First-principles data

Within DFT-PBEsol, CuAuNa2Se2 (#12) is found to have a conventional cell volume of 299.7 Å³, a number of atoms in the cell of 12 and a volume per atom of 24.98 Å³.

Within hybrid DFT (HSE06), chalcopyrite CdSnP2 (I-42d) is found to have a unit-cell volume (Z = 4) of 407.6 Å³.

Within vdW-DF2, Pt2ScLaMg (#22) is found to have a cell volume (20 atoms) of 475.1 Å³.

Ta2Sr3O8 (#88) was studied in DFT (r2SCAN), where its unit cell volume equals 1506 Å³ and its number of atoms in the cell equals 104.

Y5Ce3O13 (#148) was studied in DFT (r2SCAN), where its conventional cell volume (hexagonal axes, Z = 6) equals 1875 Å³.

Within DFT (r2SCAN), Sn4AuNi (#123) is found to have a cell volume of 136.6 Å³ and a number of formula units Z of 1.

Within DFT-PBEsol, Ag2As (#129) is found to have a cell volume V of 108.4 Å³ and a number of atoms in the cell of 6.

Within DFT-PBEsol, AgCu2ZrSe4 (I-42m) is found to have a conventional cell volume (16 atoms) of 370.5 Å³.